compound; space group; system; functional; remark; result
InS; R3m, No. 160; p-type carriers; r2SCAN + SOC; -; "S at carrier concentration 1e+18 cm⁻³ and T = 900 K 609 uV/K; S at carrier concentration 1e+19 cm⁻³ and T = 900 K 412 uV/K; S at carrier concentration 1e+20 cm⁻³ and T = 900 K 221 uV/K; S at carrier concentration 1e+21 cm⁻³ and T = 900 K 74 uV/K"
SrTe2F10; C2/c, No. 15; mobile electrons; r2SCAN + SOC; -; "S at carrier concentration 1e+18 cm⁻³ and T = 900 K -719 uV/K; S at carrier concentration 1e+19 cm⁻³ and T = 900 K -520 uV/K; S at carrier concentration 1e+20 cm⁻³ and T = 900 K -323 uV/K; S at carrier concentration 1e+21 cm⁻³ and T = 900 K -132 uV/K"
CaAgP; P-62m, No. 189; mobile electrons; HSE06 + SOC; -; "S at carrier concentration 1e+18 cm⁻³ and T = 900 K -65 uV/K; S at carrier concentration 1e+19 cm⁻³ and T = 900 K -140 uV/K"
Na2Cd(SO4)2; C2/c; holes; HSE06 + SOC; -; "S at carrier concentration 1e+18 cm⁻³ and T = 900 K 788 uV/K; S at carrier concentration 1e+19 cm⁻³ and T = 900 K 590 uV/K; S at carrier concentration 1e+20 cm⁻³ and T = 900 K 392 uV/K; S at carrier concentration 1e+21 cm⁻³ and T = 900 K 193 uV/K"
alpha-PbO2; Pbcn, No. 60; mobile electrons; r2SCAN + SOC; The undoped crystal's own electrons and holes change the coefficient by 10 μV/K or more up to 10¹⁹ per cm³ at 300 K, up to 10¹⁹ at 600 K and up to 10²⁰ at 900 K, and the second set's often at heavier doping and lower temperature too. Those values hang on the overlap, and on giving electrons and holes the same relaxation time. r2SCAN can close a real gap; "S at carrier concentration 1e+18 cm⁻³ and T = 900 K -64 uV/K; S at carrier concentration 1e+19 cm⁻³ and T = 900 K -64 uV/K; S at carrier concentration 1e+20 cm⁻³ and T = 900 K -61 uV/K"
Sr3Al2MoO9; P-3m1, No. 164; mobile electrons; HSE06 + SOC; -; "S at carrier concentration 1e+18 cm⁻³ and T = 900 K -820 uV/K; S at carrier concentration 1e+19 cm⁻³ and T = 900 K -622 uV/K; S at carrier concentration 1e+20 cm⁻³ and T = 900 K -423 uV/K; S at carrier concentration 1e+21 cm⁻³ and T = 900 K -227 uV/K"
K4Ru(NO2)6; R-3; electrons; r2SCAN + SOC; The electrons are so heavy that they may hop rather than move in bands, which the calculation assumes; "S at carrier concentration 1e+18 cm⁻³ and T = 900 K -830 uV/K; S at carrier concentration 1e+19 cm⁻³ and T = 900 K -632 uV/K; S at carrier concentration 1e+20 cm⁻³ and T = 900 K -433 uV/K; S at carrier concentration 1e+21 cm⁻³ and T = 900 K -231 uV/K"
Ba2Ca2BiAsO; I4mm, No. 107; p-type carriers; HSE06 + SOC; -; "S at carrier concentration 1e+18 cm⁻³ and T = 900 K 63 uV/K; S at carrier concentration 1e+19 cm⁻³ and T = 900 K 268 uV/K; S at carrier concentration 1e+20 cm⁻³ and T = 900 K 135 uV/K"
CdS; R3m; electrons; HSE06 + SOC; -; "S at carrier concentration 1e+18 cm⁻³ and T = 900 K -416 uV/K; S at carrier concentration 1e+19 cm⁻³ and T = 900 K -226 uV/K; S at carrier concentration 1e+20 cm⁻³ and T = 900 K -81 uV/K"
α-AlF3; R-3c; holes; HSE06 + SOC; The holes are so heavy that they may hop rather than move in bands, which the calculation assumes; "S at carrier concentration 1e+18 cm⁻³ and T = 900 K 917 uV/K; S at carrier concentration 1e+19 cm⁻³ and T = 900 K 719 uV/K; S at carrier concentration 1e+20 cm⁻³ and T = 900 K 520 uV/K; S at carrier concentration 1e+21 cm⁻³ and T = 900 K 322 uV/K"
AsSe2; C2/m, No. 12; mobile electrons; HSE06 + SOC; -; "S at carrier concentration 1e+18 cm⁻³ and T = 900 K -611 uV/K; S at carrier concentration 1e+19 cm⁻³ and T = 900 K -466 uV/K; S at carrier concentration 1e+20 cm⁻³ and T = 900 K -271 uV/K; S at carrier concentration 1e+21 cm⁻³ and T = 900 K -100 uV/K"
CdZn3O4; Pmn2_1, No. 31; mobile electrons; r2SCAN + SOC; The undoped crystal's own electrons and holes change the coefficient by 10 μV/K or more up to 10¹⁸ per cm³ at 900 K, and the second set's often at heavier doping and lower temperature too. Those values hang on the gap, and on giving electrons and holes the same relaxation time. r2SCAN usually makes a gap too narrow. HSE06 gives these bands a gap of 1.98 eV; "S at carrier concentration 1e+18 cm⁻³ and T = 900 K -371 uV/K; S at carrier concentration 1e+19 cm⁻³ and T = 900 K -222 uV/K; S at carrier concentration 1e+20 cm⁻³ and T = 900 K -85 uV/K"
YInSeS; P-6m2; electrons; HSE06 + SOC; -; "S at carrier concentration 1e+18 cm⁻³ and T = 900 K -701 uV/K; S at carrier concentration 1e+19 cm⁻³ and T = 900 K -513 uV/K; S at carrier concentration 1e+20 cm⁻³ and T = 900 K -321 uV/K; S at carrier concentration 1e+21 cm⁻³ and T = 900 K -150 uV/K"
tolovkite (IrSbS); -; p-type carriers; r2SCAN + SOC; -; "S at carrier concentration 1e+18 cm⁻³ and T = 900 K 718 uV/K; S at carrier concentration 1e+19 cm⁻³ and T = 900 K 521 uV/K; S at carrier concentration 1e+20 cm⁻³ and T = 900 K 325 uV/K; S at carrier concentration 1e+21 cm⁻³ and T = 900 K 146 uV/K"
Sr3CrN3; P6_3/m, No. 176; p-type carriers; r2SCAN + SOC; The undoped crystal's own electrons and holes change the coefficient by 10 μV/K or more up to 10²⁰ per cm³ at 300 K, up to 10²¹ at 600 K and up to 10²¹ at 900 K, and the second set's often at heavier doping and lower temperature too. Those values, of which some even have their sign reversed, hang on the overlap, and on giving electrons and holes the same relaxation time. r2SCAN can close a real gap. HSE06 gives these bands no gap; "S at carrier concentration 1e+18 cm⁻³ and T = 900 K -8 uV/K; S at carrier concentration 1e+19 cm⁻³ and T = 900 K -8 uV/K; S at carrier concentration 1e+20 cm⁻³ and T = 900 K -9 uV/K; S at carrier concentration 1e+21 cm⁻³ and T = 900 K -15 uV/K"